DFT results

| Crystal | Symmetry | Theory | Remark | Intrinsic thermopower at 600 K with a scattering rate proportional to the density of states [μV/K] | Intrinsic thermopower at 900 K with a scattering rate proportional to the density of states [μV/K] |
|---|---|---|---|---|---|
| BaMg2Sb2 | P-3m1 | r2SCAN + spin-orbit coupling | The undoped crystal's own electrons and holes change the coefficient by 10 μV/K or more up to 10¹⁸ per cm³ at 900 K, and the second set's often at heavier doping and lower temperature too. Those values hang on the gap, and on giving electrons and holes the same relaxation time. r2SCAN usually makes a gap too narrow. HSE06 gives these bands a gap of 1.14 eV | 361 | 195 |